Simulation summary

We ran DFT (r2SCAN) on C in an interstitial position in Ca2Pt6Ge (space group #12) and found that its C binding energy (one added atom) is -1.73 eV, its ΔV_rel(C_i) is 12.3 Å3 and its C-induced change in net cell magnetic moment (one atom added) is 0.00 μ_B.